First-principles data

[rMS-RPBEl] BaLaZn2Ga2 (P-3m1, No. 164): volume of the unit cell (6 atoms) = 155.0 Å³, volume per atom = 25.83 Å³
[r2SCAN] Tl3O4 (Fd-3m, No. 227): volume of the unit cell (56 atoms) = 902.2 Å³
[PBEsol] InGaMgSe4 (R3m, No. 160): volume of the unit cell (hexagonal axes) = 530.4 Å³, number of atoms in the cell = 21
[HSE06] MnPd2Pt9 (P4/mmm) (remark: doubtful): volume of the unit cell (12 atoms) = 181.6 Å³, volume per atom = 15.13 Å³
[PET-OMat-S (machine-learned potential)] ZrTa2C3 (P2_1/m, No. 11): volume of the unit cell (12 atoms) = 141.0 Å³
[PET-MAD-S 1.6 (machine-learned potential)] ZnTiGa2 (P4/mmm): volume of the unit cell = 59.79 Å³, number of formula units Z = 1, volume per atom = 14.95 Å³
[r2SCAN] Hg2Mg4SSe5 (Cm): volume of the unit cell (24 atoms) = 640.3 Å³
[vdW-DF2] Sn3PtS3Se5 (P3m1, No. 156): volume of the unit cell (Z = 1) = 321.5 Å³
[mBEEF] W3Mo5 (Im-3m): volume of the unit cell (16 atoms) = 246.2 Å³
[r2SCAN] ZnSbTe2Cl (C2/m): volume of the unit cell (Z = 4) = 582.1 Å³
[r2SCAN] Sc3Pt3AlSi2 (P-62m, No. 189): volume of the unit cell (9 atoms) = 148.2 Å³, volume per atom = 16.47 Å³
[vdW-DF2] KAuH3 (I4/mmm, No. 139): volume of the unit cell = 323.3 Å³, number of atoms in the cell = 20
[PBE] niobium(III) nitride (I4_1md, No. 109): volume of the unit cell = 87.50 Å³, number of formula units Z = 4
[PBEsol] L12 Pd3Sn: volume of the unit cell (Z = 1) = 62.76 Å³
[r2SCAN+D4] Mo2Si2Te7 (P312, No. 149): volume of the unit cell = 685.3 Å³, number of formula units Z = 2
[r2SCAN+U] Mg7NiO8 (P4/mmm, No. 123): volume of the unit cell = 148.3 Å³, number of atoms in the cell = 16
[MACE-MPA-0 (machine-learned potential)] Ti5Ga3 (I4/mcm, No. 140): volume of the unit cell = 516.7 Å³, number of formula units Z = 4
[PET-OMat-S (machine-learned potential)] Ga3P2As (P3m1, No. 156): volume of the unit cell (6 atoms) = 130.8 Å³
[r2SCAN] YRh4Ge6 (I-42m, No. 121): volume of the unit cell (Z = 2) = 384.1 Å³
[r2SCAN] CaGa2SnN4 (I-42m, No. 121): volume of the unit cell = 220.2 Å³, number of atoms in the cell = 16
[PBEsol] Hf6Mo3Tl2In (Cmmm): volume of the unit cell = 471.1 Å³, number of formula units Z = 2
[r2SCAN+rVV10] olivine-type CaMgGeO4: volume of the unit cell (Z = 4) = 354.5 Å³
[PBEsol] TiCr5In2 (P-4m2, No. 115): volume of the unit cell = 111.2 Å³, number of atoms in the cell = 8
[r2SCAN] SrSnTeO6 (P312): volume of the unit cell (9 atoms) = 131.5 Å³
[r2SCAN] CaNiF6 (R-3, No. 148): volume of the unit cell (hexagonal axes, Z = 3) = 306.7 Å³, volume per atom = 12.78 Å³
[PBE] Cd8SSeTe6 (Pmm2, No. 25): volume of the unit cell = 545.8 Å³, number of atoms in the cell = 16, volume per atom = 34.11 Å³
[r2SCAN+rVV10] Mg2TeO5 (C2/c): volume of the unit cell = 351.7 Å³, number of atoms in the cell = 32, volume per atom = 10.99 Å³
[PBEsol] neptunium(III) bromide (P6_3/m, No. 176): volume of the unit cell (Z = 2) = 228.6 Å³
[PBE] strontium lutetium oxide (Cmcm, No. 63): volume of the unit cell = 404.0 Å³, number of formula units Z = 4, volume per atom = 14.43 Å³
[PBEsol] Fe3Ni5Pt8 (Amm2): volume of the unit cell = 418.1 Å³, number of atoms in the cell = 32
[r2SCAN+U] NiMn5O12 (Cmmm, No. 65): volume of the unit cell (36 atoms) = 328.7 Å³, volume per atom = 9.130 Å³
[r2SCAN] NaCuZrS3 (Cmcm, No. 63): volume of the unit cell (Z = 4) = 468.0 Å³